Holes in SrZnO2 (P3121) was studied in HSE06+SOC, where its Seebeck coefficient at 300 K (doping 1e+18 per cm³) equals 744 μV/K, its Seebeck coefficient at 300 K (doping 1e+19 per cm³) equals 546 μV/K, its Seebeck coefficient at 300 K (doping 1e+20 per cm³) equals 351 μV/K and its Seebeck coefficient at 300 K (doping 1e+21 per cm³) equals 175 μV/K.
Conduction electrons in Ta₂Sn₂O₇ (Fd-3m) was studied in r2SCAN+SOC, where its Seebeck coefficient at 300 K (doping 1e+18 per cm³) equals -667 μV/K, its Seebeck coefficient at 300 K (doping 1e+19 per cm³) equals -470 μV/K, its Seebeck coefficient at 300 K (doping 1e+20 per cm³) equals -279 μV/K and its Seebeck coefficient at 300 K (doping 1e+21 per cm³) equals -111 μV/K.
Electrons in PrAsS (Pnma) was studied in r2SCAN+SOC (remark: The undoped crystal's own electrons and holes change the coefficient by 10 μV/K or more up to 10¹⁸ per cm³ at 300 K, up to 10¹⁹ at 600 K and up to 10²⁰ at 900 K, and the second set's often at heavier doping and lower temperature too. Those values hang on the gap, and on giving electrons and holes the same relaxation time. r2SCAN usually makes a gap too narrow. In the DFT code and without spin-orbit coupling, HSE06 gives these bands a gap of 0.05 eV), where its Seebeck coefficient at 300 K (doping 1e+18 per cm³) equals -155 μV/K, its Seebeck coefficient at 300 K (doping 1e+19 per cm³) equals -172 μV/K, its Seebeck coefficient at 300 K (doping 1e+20 per cm³) equals -56 μV/K and its Seebeck coefficient at 300 K (doping 1e+21 per cm³) equals -17 μV/K.
Within HSE06+SOC, conduction electrons in boron subphosphide (B₆P) (R-3m) is found to have a Seebeck coefficient at 300 K (doping 1e+18 per cm³) of -484 μV/K, a Seebeck coefficient at 300 K (doping 1e+19 per cm³) of -289 μV/K, a Seebeck coefficient at 300 K (doping 1e+20 per cm³) of -117 μV/K and a Seebeck coefficient at 300 K (doping 1e+21 per cm³) of -31 μV/K.